First-principles data

MnAgF6 (space group R-3) by GGA-PBEsol -> volume of the unit cell (hexagonal axes) 303.3 Å³, number of formula units Z 3
Mg2FeH6 (dimagnesium iron hexahydride) (space group Fm-3m) by GGA-PBEsol -> volume of the unit cell 254.9 Å³, number of formula units Z 4